Computed values

According to DFT-r2SCAN, Ni21Sn2B6 (space group Fm-3m) has a C11 of 339 GPa, a C12 of 184 GPa and a C44 of 93.6 GPa.

According to r2SCAN+rVV10, KTl2BSe3 (space group P21/m) has a density of states effective mass for electrons of 0.98 mₑ, a 300 K effective density of conduction-band states NC of 2.4e+19 cm^-3, a splitting between the lowest and second-lowest conduction bands of 0.39 eV, a valence-band hole effective mass of 0.55 mₑ, a hole density-of-states effective mass of 0.83 mₑ and a NV (300 K) of 1.9e+19 cm^-3.